Calculated properties

- strontium scandium tantalum oxide Sr₃ScTa₂O₉ in No. 164: DFT (r2SCAN) g(E_F) 0.20 per eV per atom
- Ba-Sn-Bi compound BaSnBi₂ in No. 63: r²SCAN+rVV10 C44 3.4 GPa, C55 21.4 GPa, C66 9.3 GPa
- Hf-Ga-Ir compound HfGaIr₂ in No. 225: AM05 mean atomic volume 15.4 Å³/atom
- Ca-Au-Ga compound Ca₂Au₃Ga₄ in No. 64: DFT (r2SCAN) bandwidth of hyperbolic dispersion 0.00 eV, mean imaginary dielectric constant ε₂ due to interband transitions at wavelengths of 800 to 2500 nm 57